Computed values

## AuSbAs (space group P213)
r²SCAN+rVV10 results
cell volume: 269.8 Å³
number of atoms in the cell: 12